NaScTe2 (space group R-3m) by OFR2 → volume of the conventional unit cell (hexagonal axes) 335.4 Å³, number of atoms in the cell 12
Rb2AgInF6 (space group Fm-3m) by DFT-LDA → volume of the conventional unit cell (Z = 4) 659.6 Å³
Na1 Po1 Rb1 (space group P4/nmm) by PET-MAD-S 1.6 (machine-learned potential) → unit-cell volume (6 atoms) 236.3 Å³
CeRhPN (space group P4/nmm) by r2SCAN meta-GGA → conventional cell volume (8 atoms) 131.0 Å³, volume per atom 16.37 Å³
Na3 O8 Ti4 (space group R-3m) by r2SCAN meta-GGA → volume of the unit cell (hexagonal axes) 506.7 Å³, number of atoms in the cell 45, volume per atom 11.26 Å³
lead disulfide (space group R-3m) by rVV10 → unit-cell volume (hexagonal axes, Z = 9) 658.5 Å³
Co3 Ge1 Hf3 Si2 (space group P-6) by MACE-MPA-0 (machine-learned potential) → volume of the unit cell (Z = 1) 133.1 Å³
cubic pyrochlore Pb2Nb2O7 by DFT (PBE) → conventional cell volume 1262 Å³, number of formula units Z 8
Cd2SeTe (space group P3m1) by Stillinger-Weber (force field) → unit cell volume 122.9 Å³, number of formula units Z 1, volume per atom 30.73 Å³
Ba2ZrPdO6 (space group Fm-3m) by DFT-LDA → cell volume V (40 atoms) 525.1 Å³
ordered Ta0.5Nb0.5P (space group Imm2) by DFT (PBEsol) → unit cell volume (8 atoms) 124.1 Å³
Hf2SnC (space group R3m) by DFT (PBEsol) → unit cell volume (hexagonal axes) 203.7 Å³, number of formula units Z 3
Nb2 P4 Ta1 W1 (space group R3m) by DFT (PBE) → volume of the unit cell (hexagonal axes) 395.0 Å³, number of formula units Z 3
Cu1 In2 O4 (space group P4/ncc) by r2SCAN meta-GGA (remark: not the ground state) → unit-cell volume 336.9 Å³, number of formula units Z 4
MgCd3HgO5 (space group P1) by HSE06 hybrid DFT → unit cell volume (10 atoms) 155.2 Å³
wakefieldite (yttrium vanadate) by r²SCAN+D3 → unit-cell volume (24 atoms) 316.8 Å³